Task: estimate the DFT-r2SCAN result for Mg2Zr6Pt (#139).
Answer: E_f -0.2 eV/atom

Task: estimate the DFT-r2SCAN result for CsPbPO4 (#62).
Answer: magnetic moment per atom 0.0 μB per atom